Simulation summary

With OFR2, we obtain for KFeO3 in Pm-3m a magnetic moment of 4.05 μB/formula unit.

Calculations on the Th-In compound ThIn2 in P6/mmm, #191 with r2SCAN yield a total magnetic moment of 0.00 μB/formula unit.

Calculations on CsPd2F6 in Fd-3m with r2SCAN yield a magnetic moment per formula unit of 3.00 μB.

With HSE06, we obtain for barium vanadium oxide (BaVO3) in P21/m, #11 (remark: another spin order may be lower) a total spin moment of 1.0 μB per formula unit.

Calculations on the Fe-Co-Pt-Ni compound FeCoPtNi in P2/m, #10 with LDA (remark: another spin order may be lower) yield a magnetic moment per formula unit of 5.28 μB.

With PBE, we obtain for petedunnite (CaZnSi2O6) in C2/c, #15 a total magnetic moment of 0.00 μB per formula unit.

Calculations on the Na-Sn compound Na3Sn in I4/mmm, #139 with r2SCAN yield a total magnetic moment per formula unit of 0.00 μB.

With HSEsol, we obtain for magnesium mercury cadmium selenide (Mg8HgCd23Se32) in P-42m, #111 a magnetic moment of 0.00 μB/formula unit.

Calculations on chromium boride (Cr5B6) in Cmmm, #65 with r2SCAN yield a magnetic moment of 0.00 μB/formula unit.

With r2SCAN+rVV10, we obtain for La4Ge2I3 in P-3m1, #164 a total spin moment of 0.00 μB per formula unit.

With r2SCAN, we obtain for the Co-Ni compound Co5Ni in Cm, #8 a net moment of 9.69 μB/formula unit.

With r2SCAN, we obtain for MnFe3Co in Cm (remark: another spin order may be lower) a magnetic moment of 13.43 μB/formula unit.

With r2SCAN, we obtain for Na2Ni2Ge2O7 in Ama2, #40 (remark: another spin order may be lower) a net moment per formula unit of 4.00 μB.

With r2SCAN, we obtain for the Sc-Hf-Ni-Rh compound ScHfNiRh5 in P4/mmm, #123 (remark: the magnetic order is undecided) a net magnetic moment of 0.31 μB/formula unit.

With r2SCAN, we obtain for Ga2RuO5 in R-3m (remark: the magnetic order is undecided) a net magnetic moment of 0.00 μB/formula unit.

With LDA, we obtain for lanthanum platinum sulfide (LaPt3S4) in Pm-3n, #223 a total magnetic moment of 0.00 μB/formula unit.